Computed values

[GGA-PBEsol] SnGe3 (space group R3m), under 1 GPa pressure: density of states within about 0.2 eV of the Fermi level = 0.060 states/eV per atom
[r²SCAN] SnIn8Mg2 (space group P4/mmm): states at the Fermi level = 0.42 per eV per atom
[r²SCAN] AuZr3N (space group Pm-3m): mean Bader basin volume (Zr) = 14.8 Å³, mean Bader basin volume (Au) = 31.4 Å³, mean Bader basin volume (N) = 12.0 Å³
[GGA-PBEsol] Zr4N3 (space group R3m), -1.6% biaxial strain in the (0001) plane: energy relative to the unstrained cell = 9.260 meV/atom, mean in-plane stress, positive in tension = -7.191 GPa
[r²SCAN+U and PBEsol+U] Mn3Co2O8 (space group Pmn21) (remark: signs depend on the cell's orientation): piezoelectric stress coefficient (e15) = -0.08 C/m², piezoelectric stress coefficient (e24) = -0.10 C/m², piezoelectric stress coefficient (e31) = -0.02 C/m², piezoelectric stress coefficient (e32) = -0.13 C/m², piezoelectric stress coefficient (e33) = -0.30 C/m²
[r²SCAN shifted to the HSE06 gap] NiMgNaIO6 (space group P312): refractive index at long wavelengths = 1.77, electronic permittivity = 3.12, refractive index at 589 nm = 1.79, birefringence at long wavelengths = 0.004, birefringence at 589 nm = 0.002, Abbe number = 41
[r²SCAN] LiZn(CO3)(OH) (space group Pmn21): largest Pockels coefficient = 3.33 pm/V, largest n3r = 13.0 pm/V, largest n3r over the permittivity along the field = 2.80 pm/V
[r²SCAN] half-Heusler SnCoV: electronic permittivity = 27.5, ionic permittivity = 16.8, refractive index = 5.25, birefringence = 0.000, reflectance below the gap = 0.462, electronic polarisability = 10.3 Å³ per formula unit
[r²SCAN] Mo5Mn (space group Cmmm) (remark: not the ground state): net moment = 0.42 μB per atom
[r²SCAN] PtIrRhTa (space group Pmmm): mean Bader charge (Ta) = 1.75 e, mean Bader charge (Rh) = -0.32 e, mean Bader charge (Ir) = -0.68 e, mean Bader charge (Pt) = -0.75 e
[r²SCAN with HSE06 band edges] Sn3O4 (tritin tetroxide) (space group P42/mbc), C_O, Wyck. 8h, x/a = 0.1, y/b = 0.62, z/c = 0, allowed chemical potentials that minimize the defect's E_f (remark: further charges may be stable): formation energy with Fermi level in mid gap = 3.33 eV
[rMGGAC] Bi2AuK5 (space group R-3m): computed smallest direct gap = 1.359 eV